Simulation summary

monolayer CdBr₂ stacked on monolayer HfNI by r2SCAN+rVV10 with HSE06 band edges -> conduction band discontinuity ΔEc (positive if higher in CdBr₂) 0.304 eV
monolayer PdS₂ stacked on monolayer MoSeTe by r2SCAN+rVV10 with HSE06 band edges -> conduction band discontinuity ΔEc (positive if higher in PdS₂) -0.536 eV